First-principles data

Q: What does r2SCAN meta-GGA give for Nb2TaMo6 in C2/m (-4.5% uniaxial strain along [100])?
A: The maximum first-shell Mo–neighbour separation r$_{max}$ is 2.839 angstrom and the mean ε$_{trans}$ is 1.659 %.